Calculated properties

K3BiO4 (space group P2/c); r²SCAN+rVV10; volume of the unit cell 271.0 Å³; number of formula units Z 2
Ni$_{2}$Ru$_{5}$Si$_{2}$Ge$_{2}$ (space group P3m1); MACE-MPA-0 (machine-learned potential); unit-cell volume (11 atoms) 150.8 Å³
Bi$_{2}$CaTe$_{2}$S$_{2}$ (space group R$\bar{3}$m); rev-vdW-DF2; unit cell volume (hexagonal axes) 616.6 Å³; number of atoms in the cell 21
GaBN$_{2}$ (space group P$\bar{6}$m2); DFT (LDA); unit-cell volume (Z = 1) 45.09 Å³
In$_{3}$Sc$_{6}$P$_{2}$N (space group C2/m); SOGGA11; volume of the unit cell (Z = 2) 513.1 Å³; volume per atom 21.38 Å³
Zn$_{4}$NiY (space group P$\bar{6}$m2); DFT-r2SCAN; volume of the unit cell 94.51 Å³; number of formula units Z 1
Pb$_{4}$MgSSe$_{4}$ (space group I4mm); DFT-PBE; unit cell volume 561.2 Å³; number of formula units Z 2; volume per atom 28.06 Å³
Ga4Ge3 (space group I4/mmm); DFT-r2SCAN; conventional cell volume 282.7 Å³; number of formula units Z 2
LiNbO3-type SnMgO$_{3}$; DFT-PBE (remark: doubtful: the cell isn't fully relaxed); unit cell volume (hexagonal axes) 354.0 Å³; number of atoms in the cell 30; volume per atom 11.80 Å³
ZnAg$_{2}$Sb (space group P2/m); r²SCAN+rVV10; unit cell volume 1557 Å³; number of formula units Z 20; volume per atom 19.46 Å³
GaCo$_{6}$Fe$_{5}$ (space group Immm); DFT-r2SCAN; unit cell volume 275.5 Å³; number of formula units Z 2
Na2RuF6 (space group P42/mnm); DFT-r2SCAN; cell volume V (18 atoms) 248.4 Å³
GaAl$_{2}$AsP$_{2}$ (space group I$\bar{4}$m2); DFT-HSE06; unit-cell volume (12 atoms) 255.2 Å³
bismuthinite (Bi$_{2}$S$_{3}$) (space group Pnma); MS2; unit cell volume 504.0 Å³; number of atoms in the cell 20; volume per atom 25.20 Å³
Ba$_{2}$SeS$_{2}$ (space group Cmc2$_{1}$); DFT-PBEsol; unit cell volume 578.9 Å³; number of atoms in the cell 20; volume per atom 28.95 Å³
FeCo$_{3}$ (space group Pm$\bar{3}$m); DFT-r2SCAN; cell volume V (Z = 1) 44.20 Å³